DFT results

At the r²SCAN with HSE06 band edges level, the Mg_In defect in Sc4In2O9 (space group P-3c1) (remark: further charges may be stable) shows a number of unpaired electrons per defect of charge 0 of 1 and a number of unpaired electrons per defect of charge -1 of 0.00.